Computed values

Within DFT-r2SCAN, a (013) slab of Ba<sub>2</sub>CaF<sub>6</sub> [Immm] (outermost layer F, subsurface 2 F) is found to have a filled surface states above valence top of 0.39 eV, an empty surface states below conduction bottom of 0.17 eV and a tensile surface stress averaged over directions of 1.1 N/m.
A (100) slab of AgAlGeO<sub>4</sub> [I-4] (outermost layer a half layer of O, subsurface O) was studied in DFT-r2SCAN, where its filled surface states above valence top equals 0.66 eV and its tensile surface stress averaged over directions equals -0.3 N/m.